First-principles data

## (01-1) Sm(NH<sub>2</sub>SO<sub>3</sub>)<sub>3</sub>·2H<sub>2</sub>O surface (P-1, triclinic), O (out of HO) termination above H, H (out of HO) and O, from the bulk band edges
r2SCAN+rVV10 results
remark: 4f levels left out
valence band maximum below the vacuum level: 8.1 eV

## ScGaO3 (R-3), electrons
HSE06 + SOC results
Seebeck coefficient at 600 K and a carrier concentration of 1e+18 cm⁻³: -825 uV/K
Seebeck coefficient at 600 K and a carrier concentration of 1e+19 cm⁻³: -627 uV/K
Seebeck coefficient at 600 K and a carrier concentration of 1e+20 cm⁻³: -428 uV/K
Seebeck coefficient at 600 K and a carrier concentration of 1e+21 cm⁻³: -230 uV/K

## BiGaSbO<sub>6</sub> (P-31c, trigonal)
r2SCAN meta-GGA results
magnitude of C<sub>Q</sub>(Ga): 9.56 MHz
Ga NQR frequency ν<sub>NQR</sub> (highest line): 4.78 MHz
V<sub>zz</sub>(Sb): 5.43 ×10²¹ V/m²
η<sub>Q</sub>(Sb): 0.00
magnitude of C<sub>Q</sub>(Sb): 71.3 MHz
Sb NQR frequency ν<sub>NQR</sub> (highest line): 21.4 MHz

## Rb<sub>3</sub>AuCl<sub>2</sub> (I4/mmm, tetragonal)
r2SCAN+rVV10 results
in-plane (ab) hole effective mass: 0.76 m₀

## Ba2CuO4 (I4/mmm), Ag substituting for Cu, 1 in 5
r2SCAN meta-GGA results
a-axis length: 4.038 Å
unit cell dimension c: 12.96 Å
mean distance between the dopant and its 6 nearest neighbours: 2.075 Å
change in average atomic volume: 1.754 %

## cubic PbTiO3 (Pm-3m)
GW (G0W0 from r2SCAN) results
calculated direct gap E<sub>g</sub>^dir: 2.97 eV
QP renormalization factor Z<sub>VBM</sub>: 0.76
CBM quasiparticle weight Z: 0.74
calculated band gap including spin-orbit coupling: 2.92 eV
calculated minimum direct band gap with spin-orbit coupling: 2.94 eV

## (30-1) NiTeF<sub>2</sub> surface (P2/c, monoclinic), F termination above NiTe
r2SCAN+rVV10 results
m<sub>loc</sub> of the uppermost Ni sites: 1.65 Bohr magnetons

## Cd<sub>4</sub>Co (I4/m, tetragonal), +0.75% biaxial strain in the (001) plane
PBEsol+DMFT results
maximum dynamically screened moment of a d shell in the paramagnetic state: 0.426 Bohr magnetons
maximum equal-time d-shell moment: 1.388 Bohr magnetons
quasi-particle mass in units of the bare band mass: 1.652